DFT results

* Cs2NaPuF6 (space group Fm-3m): r²SCAN+U cell volume V (40 atoms) 775.6 Å³
* sodium lithium tin chloride NaLiSn<sub>2</sub>Cl<sub>6</sub> (space group R3): hybrid DFT (HSE06) conventional cell volume (hexagonal axes, 30 atoms) 874.5 Å³
* Sb<sub>4</sub>Se<sub>3</sub>SI<sub>4</sub> (space group Pm): PET-MAD-S 1.6+D3(BJ) (machine-learned potential) conventional cell volume (Z = 1) 377.6 Å³, volume per atom 31.47 Å³
* palladium sulfide Pd<sub>11</sub>S<sub>2</sub> (space group P-4m2): DFT (r2SCAN) conventional cell volume 207.6 Å³, number of atoms in the cell 13
* CdZn<sub>3</sub>Se<sub>3</sub>Te (space group Cm): hybrid DFT (HSE06) unit cell volume 416.1 Å³, number of formula units Z 2, volume per atom 26.01 Å³
* Dy-Fe-Co compound Dy<sub>2</sub>FeCo<sub>3</sub> (space group R-3m): DFT (r2SCAN) unit cell volume (hexagonal axes, 18 atoms) 278.1 Å³
* YHf2N3 (space group P-3m1): DFT (PBEsol) conventional cell volume (Z = 1) 73.17 Å³
* wurtzite BeSe (space group P63mc): SevenNet-0 (machine-learned potential) unit-cell volume 70.01 Å³, number of formula units Z 2
* Mg<sub>2</sub>Se<sub>3</sub>S (space group Pm): DFT (r2SCAN) cell volume 142.4 Å³, number of formula units Z 1, volume per atom 23.74 Å³
* Ba3RuP3 (space group Pnma): DFT (r2SCAN) unit cell volume (Z = 4) 801.1 Å³
* potassium thallium palladium bromide KTl<sub>2</sub>PdBr<sub>5</sub> (space group P4/mmm): r²SCAN+rVV10 cell volume V (9 atoms) 296.2 Å³
* Zr-Ta-Al compound Zr<sub>3</sub>Ta<sub>2</sub>Al (space group Cmmm): PET-MAD-S 1.6 (machine-learned potential) conventional cell volume (Z = 2) 240.6 Å³